DFT results

triclinic W2Nb5Ta4 [P-1, no. 2] by DFT (r2SCAN) -> unit-cell volume 193.2 Å³, number of atoms in the cell 11
tetragonal Ta3Hf3Ge2Si [P4/nmm, no. 129] by DFT-PBE -> volume of the conventional unit cell 329.8 Å³, number of formula units Z 2